1. HoAuGe [P6₃mc, no. 186]: r2SCAN solar-weighted absorptance of an optically thick sample 47 %, T_vis of a 10 nm film 11 %, hyperbolic window width 0.00 eV, absorptive part ε_2 of the interband dielectric function averaged from 800 to 2500 nm 14
2. ScRuSb [Pnma, no. 62]: r2SCAN solar-weighted absorptance of an optically thick sample 50 %, T_vis of a 10 nm film 25 %, hyperbolic window width 0.00 eV, absorptive part ε_2 of the interband dielectric function averaged from 800 to 2500 nm 26